| Formula | Symmetry | Functional | Remark | Net moment [μB/formula unit] |
|---|---|---|---|---|
| orthorhombic CoPd2Ni3 | #38 | PBE | another spin order may be lower | 4.52 |
| HfNb2VC3N | P4/mmm | r²SCAN | - | 0.00 |
| cubic MnGa4 | #229 | r²SCAN | - | 0.00 |
| hexagonal ZrTi | #187 | r²SCAN | - | 0.07 |